According to r2SCAN, a neutral missing scandium atom (VSc) in ScFe4P2 (scandium iron phosphide) in #136 (under scandium-rich conditions) has an E_f of 4.2 eV.

At the vdW-DF-C09 level, a neutral tin self-interstitial (Sn_{i}) in Rh4Sn3Sb (rhodium tin antimonide) in #6 (32-atom supercell, elemental reference states) (remark: doubtful: it includes the strain energy of another functional's geometry) shows an E_f of 2.8 eV.

According to r2SCAN+rVV10, a neutral Zn vacancy (site 4 of 5) in Y2NiZn7 in P-4m2 (30-atom cell, from the pure elements) has an E_f of 0.9 eV.

At the r2SCAN level, a neutral missing tin atom (VSn) in intermetallic Ti3Au4Sn4 in #121 (under tin-rich conditions) shows an E_f of 3.1 eV.

According to HSE06, a neutral oxygen self-interstitial (O_{i}) in CuMoO4 (copper molybdenum oxide) in #63 (36-atom supercell, elemental reference states) has an E_f of 1.6 eV.

According to PBEsol, a neutral missing iridium atom (VIr) in TiIrO4 (titanium iridium oxide) in #31 (48-atom supercell, elemental reference states) has an E_f of 2.5 eV.

According to r2SCAN+SOC, a neutral Pd-on-V antisite in V3Pd4 in P6/mmm (28-atom cell, Pd-rich) (remark: doubtful: it includes the strain energy of another functional's geometry) has an E_f of -0.1 eV.

According to MACE-MPA-0 (machine-learned potential), a neutral N vacancy (site 5 of 5) in GaAl5N5P in Cm (36-atom cell, from the pure elements) has an E_f of 4.7 eV.

According to SevenNet-0 (machine-learned potential), a neutral missing calcium atom (VCa) (site 1 of 2) in CaF2 (calcium fluoride) in #189 (supercell size: 27 atoms, chemical potential limit: F-rich) has an E_f of 1.8 eV.

According to r2SCAN+rVV10, a neutral missing bismuth atom (VBi) in BiF5 (bismuth fluoride) in #87 (under bismuth-rich conditions) has an E_f of 12.9 eV.

At the r2SCAN level, a neutral Ti vacancy in Ti4Mn2N in Fd-3m (site 16c at 0 0 0, Ti-rich) (remark: ends as Mn on Ti's site beside a vacancy of Mn) shows an E_f of 1.6 eV.

According to r2SCAN+rVV10, a neutral missing tellurium atom (VTe) in Sb2TeSe2 in #166 (under tellurium-rich conditions) has an E_f of 1.8 eV.

At the r2SCAN level, a neutral As vacancy in Cu3AsTe4 in I-42m (As-rich) shows an E_f of 1.1 eV.

At the r2SCAN level, a neutral missing calcium atom (VCa) (site 1 of 2) in intermetallic Ca3Mg4La in #123 (32-atom supercell, elemental reference states) shows an E_f of 1.5 eV.

According to r2SCAN, a neutral missing nickel atom (VNi) in intermetallic Ni2Cu8Au in #12 (under nickel-rich conditions) has an E_f of 1.1 eV.

According to r2SCAN+D3(BJ), a neutral missing lanthanum atom (VLa) (site 1 of 3) in La3Ti4O12 (lanthanum titanium oxide) in #38 (38-atom supercell, elemental reference states) has an E_f of 8.0 eV.